{"compound": "Nb2 S6 W1", "space_group": "P-6m2, hexagonal", "system": "at a pressure of 1.5 GPa", "method": "PBEsol+DMFT", "Sommerfeld constant [mJ/(mol K²)]": 14.931}